| Formula | Symmetry | System | Theory | Remark | Result |
|---|---|---|---|---|---|
| Sr2CoF6 | P21/c | (100) surface, ending in F over Sr, F and F | r2SCAN+U | - | surface energy 0.44 J/m² |
| CaNaP | P-62m | - | AFQMC on cohesion (with the RPA's size correction) | - | cohesive energy by AFQMC 3.05 eV per atom; share of the cohesive energy that comes from correlation 41 % |
| BaYbCN2Cl2 | Cm | - | r2SCAN shifted to the HSE06 gap | - | onset of direct absorption at 1 per μm 2.93 eV; calculated onset above band gap 0.15 eV; onset of direct absorption at 10 per μm 3.20 eV; direct absorption at 589 nm 0.00 per μm; efficiency of an ideal solar cell 0.5 μm thick by direct absorption 5.3 % |
| RuTc3Sc2 | P63/mmc | - | r2SCAN with the coupling to phonons | - | Sommerfeld coefficient γ in r2SCAN 32.40 mJ/(mol K²) |
| Zn4Mg4La3 | Immm | - | r²SCAN | - | density 4.85 g/cm³ |
| Mg3Ba4 | I4/mmm | - | MACE-MPA-0 (machine-learned potential) | - | volume 44.1 Å³ per atom |
| crystalline Ni3Tc on amorphous HfO2 with 4.5 O/nm² between them | - | - | r²SCAN | a learned potential made the glass; this method failed its lab check | effective work function 5.141 eV |
| CoCuP2O7 | P1 | - | r2SCAN+U | - | mean electron mass 11.00 electron masses |